Calculated properties

TlNi2S2 (space group I4/mmm), (105) surface, no spin by PBE -> γ_surf 0.24 J m-2
Cs2PtCl3I3 (space group R3m), (11-20) surface, 8.0 Å film by SevenNet-l3i5 (machine-learned potential) -> γ_surf 0.03 J m-2
marcasite-type osmium diantimonide (0 1 0) by r2SCAN+rVV10 -> γ_surf 1.60 J m-2
monoclinic NbTe2 (space group C2/m), (010) surface, 5.5 Å film by MACE-MPA-0 (machine-learned potential) -> γ_surf 0.51 J m-2
Nb6SnSb (space group Pm-3), (110) surface by r2SCAN -> γ_surf 2.10 J m-2
antiperovskite manganese copper nitride (1 1 1) by r2SCAN -> γ_surf 1.93 J m-2
MgAgAs-type YAuPb (1 1 1) by r2SCAN+rVV10 -> γ_surf 1.34 J m-2
CsRh₂P₂ (0 0 1) (space group I4/mmm) by PBE -> γ_surf 0.25 J m-2
Pt₃Bi₂Se₂ (1 0 0) (space group I2₁3) by r2SCAN -> γ_surf 0.59 J m-2
LaO (lanthanum monoxide) (space group Fm-3m), (1 1 0) facet, 7.2 Å film by SevenNet-l3i5 (machine-learned potential) -> γ_surf 0.82 J m-2
AgCoAl (space group I4mm), (100) surface, 4.3 Å film by RPBE (remark: doubtful: it includes the strain energy of another functional's geometry) -> γ_surf 1.47 J m-2
LuOF (lutetium oxide fluoride) (space group F-43m), (1 1 1) facet by r2SCAN (remark: may be polar) -> γ_surf 1.25 J m-2
Hf2Zr3N5 (space group C2/m), (100) surface, 4.6 Å film by r2SCAN+SOC (remark: doubtful: it includes the strain energy of another functional's geometry) -> γ_surf 2.63 J m-2
ZrCuGe (1 0 1) (space group Pnma) by r2SCAN -> γ_surf 1.79 J m-2
La₂CuGaSi (0 0 1) (space group Imm2) by r2SCAN -> γ_surf 0.81 J m-2
LaAlN₂ (1 1 0) (space group I-42d) by r2SCAN+rVV10 -> γ_surf 1.36 J m-2
C15 MgCu₂ (1 0 0) by PBE -> γ_surf 1.29 J m-2
CaZnSi (0001) (space group P6₃/mmc), another cut by r2SCAN -> γ_surf 1.34 J m-2
TiW₂ (0001) (space group P-3m1), 8.2 Å film by PBEsol -> γ_surf 3.92 J m-2
BaCuSi (space group P213), (210) surface by r2SCAN -> γ_surf 0.70 J m-2
Te₂Se (1 0 0) (space group C2), 14.4 Å film by r2SCAN (remark: doubtful: it includes the strain energy of another functional's geometry) -> γ_surf 0.07 J m-2
wurtzite AlP (space group P63mc), (10-10) surface, 16.7 Å film by PBE -> γ_surf 0.79 J m-2
NaHf₄P₅ (0001) (space group R-3m), another cut by r2SCAN -> γ_surf 0.94 J m-2
Ba₂ZnAsN (1 0 0) (space group P4/mmm) by r2SCAN+rVV10 -> γ_surf 0.61 J m-2